Simulation summary

crystal & space group & system & method & result \\
\hline
orthorhombic P6 Si2 Sr5 & Pbam & - & r2SCAN+rVV10 shifted to the HSE06 gap & long-wavelength refractive index 2.88; high-frequency dielectric constant ε$_{∞}$ 8.30; refractive index at 589 nm 3.19; long-wavelength birefringence 0.038; birefringence at a wavelength of 589 nm 0.048; energy at which direct absorption first reaches 1 per micrometre 1.37 eV \\
hexagonal copper(I) thiocyanate (CuSCN) & P6$_{3}$mc & N$_\text{i}$ & r2SCAN with HSE06 band edges & (0/−) defect level above the top of the valence band 0.91 eV; (0/−) defect level below the bottom of the conduction band 2.29 eV; (−/2−) defect level above the top of the valence band 2.08 eV; (−/2−) defect level below the bottom of the conduction band 1.12 eV \\